[r2SCAN+U] colquiriite-type LiCaCrF6: conventional cell volume (18 atoms) = 219.2 Å³
[r²SCAN] Zr4InC2Bi in No. 187: unit cell volume = 148.8 Å³, number of formula units Z = 1, volume per atom = 18.60 Å³
[PET-OMAD-S (machine-learned potential)] HfSH2 in R3m: unit-cell volume (hexagonal axes, Z = 3) = 127.4 Å³
[r²SCAN] LaO3 in No. 63: unit cell volume (Z = 4) = 214.1 Å³
[PET-OMAD-S (machine-learned potential)] Ru2Si in No. 12: cell volume V = 153.9 Å³, number of formula units Z = 4, volume per atom = 12.82 Å³
[PBEsol] CrMoPt6 in No. 187: unit cell volume (8 atoms) = 118.0 Å³
[r²SCAN] La3InC in Pm-3m: volume of the unit cell (Z = 1) = 145.1 Å³, volume per atom = 29.02 Å³
[PET-MAD-S 1.6 (machine-learned potential)] wurtzite aluminum antimonide: cell volume = 118.2 Å³, number of formula units Z = 2